* CuAlTeS (Cc), temperature: 600, bands: hse06, doping: 19: Boltzmann transport at a constant relaxation time (r2SCAN's bands fitted to HSE06's, with spin-orbit coupling) Seebeck coefficient at 600 K and a hole concentration of 10¹⁹ cm⁻³ in the constant relaxation time approximation 395 μV/K, transport effective mass at a hole density of 10¹⁹ cm⁻³ and 600 K 0.86 m0, N_v*K* (p-type, 10¹⁹ cm⁻³, 600 K) 1.4, p-type PF_max (600 K, τ = 10 fs) 35.5 μW/(cm K²), best-axis power factor S²σ at optimal hole doping at 600 K for a relaxation time of 10 fs 51.4 μW/(cm K²), p-type power factor anisotropy at 600 K (best-axis peak over worst-axis value at the same doping) 2.3